{"compound": "defect chalcopyrite HgAl2Te4", "method": "r²SCAN+rVV10 shifted to the HSE06 gap", "index of refraction at 589 nm for light polarized perpendicular to the c-axis": 3.35, "nc(589 nm)": 3.30}
{"compound": "triclinic sodium copper rhodium fluoride Na2CuRhF8", "space_group": "P-1, #2", "method": "r²SCAN shifted to the HSE06 gap", "refractive index for 589 nm light polarised at an angle of 44° to the a-axis": 1.54, "589 nm refractive index along an indicatrix axis inclined at 44° to b": 1.65, "n (λ = 589 nm, E at 25° to c)": 1.69}